tetragonal Zn5SeS4 (space group I-4, No. 82) was studied in HSEsol, where its net moment per formula unit equals 0.00 μB. Within r²SCAN, triclinic Na4Cu(P3O9)2·4H2O (space group P-1, No. 2) is found to have a net moment per formula unit of 1.00 μB. Within r²SCAN+rVV10, Sc5Sb2 (space group Cmcm) (remark: the magnetic order is undecided) is found to have a net moment per formula unit of 0.36 μB. Within r²SCAN+U, monoclinic Li2Fe(SO4)2 (space group P21/c, No. 14) is found to have a net moment per formula unit of 0.00 μB. tetragonal Ir5In2GeB2 (space group P4/mbm, No. 127) was studied in r²SCAN, where its net moment per formula unit equals 0.00 μB. Within PBEsol, LuNdO2 (space group R-3m) (remark: another spin order may be lower) is found to have a net moment per formula unit of 3.82 μB. Within r²SCAN, cubic NaBa4B3N6 (space group Im-3m, No. 229) is found to have a net moment per formula unit of 0.00 μB. rhombohedral CsY3Te4 (space group R3m, No. 160) was studied in r²SCAN+rVV10, where its net moment per formula unit equals 0.00 μB. cubic Mn2AuGa (space group Fm-3m, No. 225) was studied in r²SCAN, where its net moment per formula unit equals 0.00 μB. Within PBEsol, tetragonal Co3Sn2Pd2Ni (space group P-4m2, No. 115) (remark: another spin order may be lower) is found to have a net moment per formula unit of 3.06 μB. tetragonal TiCuBe2 (space group P4/mmm, No. 123) was studied in r²SCAN+rVV10 (remark: the magnetic order is undecided), where its net moment per formula unit equals 0.00 μB. trigonal NaInP2Se6 (space group P-31c, No. 163) was studied in r²SCAN, where its net moment per formula unit equals 0.00 μB. Within r²SCAN+rVV10, CaCl2 (space group Pbcn) is found to have a net moment per formula unit of 0.00 μB. trigonal Cs2ThI6 (space group P-3m1, No. 164) was studied in PBE, where its net moment per formula unit equals 0.00 μB. Zn3BiFeO6 (space group Cm) was studied in r²SCAN, where its net moment per formula unit equals 0.00 μB. Within r²SCAN, orthorhombic BaNiNpN3 (space group Cmcm, No. 63) is found to have a net moment per formula unit of 0.00 μB.